compound, symmetry, case, functional, remark, result
orthorhombic GaSnON, Pca2_1, -, r2SCAN+rVV10, -, B_0 45 GPa
orthorhombic Sc3AlGe2, Immm, -, DFT (r2SCAN), -, number of 4p electrons per germanium atom in filled states 3.3; normalized first moment of the occupied Ge 4p projected density of states about E_F -2.67 eV
monoclinic Sr2CoWO6, -, at 300 K, r2SCAN+U, -, κ_L along a 3.5 W/(m K); lattice thermal conductivity along the b axis 3.3 W/(m K); κ_ph ∥ c 3.6 W/(m K)
hexagonal Dy6FeSb2, P-62m, -, r2SCAN+rVV10, -, wavelength of the reflectance dip 460 nm; R at the reflectance dip 35 %
monoclinic Ag2HgGeS4, Pc, -, HSE06 with spin–orbit coupling, -, thermoelectric power of the undoped crystal at 900 K with density-of-states scattering -850 uV/K
monoclinic K2MnCl4F2, C2/m, -, r2SCAN+U, -, number of 3p electrons per potassium atom in filled states 6.0; centroid of the occupied K 3p PDOS (E_VBM = 0) -11.33 eV; number of 3d electrons per manganese atom in filled states 4.9; centroid of the occupied Mn 3d PDOS (E_VBM = 0) -4.02 eV; number of 3p electrons per chlorine atom in filled states 5.5; centroid of the occupied Cl 3p PDOS (E_VBM = 0) -1.55 eV
tetragonal ScTiRh2, P4/mmm, -, DFT (r2SCAN), -, wavelength of the reflectance dip 510 nm; R at the reflectance dip 40 %
Al3Sn on amorphous HfSiO4, -, -, DFT (r2SCAN), a learned potential made the glass; this method failed a lab check: effective work function on HfO₂, WF_eff 4.016 eV
orthorhombic Y2Ni9Ga, Cmmm, -, DFT (r2SCAN), -, 4d-projected local density of states at the Fermi level per eV per yttrium atom 0.34; 3d-projected local density of states at the Fermi level per eV per nickel atom 0.74; 4s-projected local density of states at the Fermi level per eV per gallium atom 0.038; 4p-projected local density of states at the Fermi level per eV per gallium atom 0.31
trigonal TlScVCl6, P-31c, -, r2SCAN+U+rVV10, -, electron effective mass in the ab plane 7.0 m0; electron effective mass m_e* along the c direction 4.5 m0
tetragonal BaSrAg2Se2F2, P4mm, at 300 K, DFT (r2SCAN), -, median velocity of phonons carrying heat along the worst-conducting direction 1.7 km/s; median lifetime of heat-carrying phonons along the direction of lowest thermal conductivity 9.5 ps
monoclinic Ce5SmN6, C2/m, -, DFT (r2SCAN), -, mean net atomic charge of Ce from Bader analysis 1.77 e; mean net atomic charge of Sm from Bader analysis 1.75 e; mean net atomic charge of N from Bader analysis -1.77 e
orthorhombic Ag2Au4Ga3, Cmce, -, DFT (r2SCAN), -, D(E_F) 0.32 per eV per atom
monoclinic YSb3S6, P2_1/m, holes, HSE06 with spin–orbit coupling, -, absolute Seebeck coefficient S(T = 300 K) at doping level N = 1e+18 cm⁻³ 550 uV/K; absolute Seebeck coefficient S(T = 300 K) at doping level N = 1e+19 cm⁻³ 352 uV/K; absolute Seebeck coefficient S(T = 300 K) at doping level N = 1e+20 cm⁻³ 162 uV/K
monoclinic CaMgSi2O6, C2/c, calcium on the magnesium site (Ca_Mg), r2SCAN with HSE06 band edges, -, (+1/0) defect level above the top of the valence band 1.22 eV; (+1/0) defect level below the bottom of the conduction band 5.28 eV
rhombohedral LiBaB9O15, R-3c, -, DFT (LDA), -, computed energy band gap 5.6 eV